When α-BeCl2 [Ibam] is calculated with r²SCAN+D3(BJ), the conventional cell volume is 259.1 Å³ and the number of formula units Z is 4.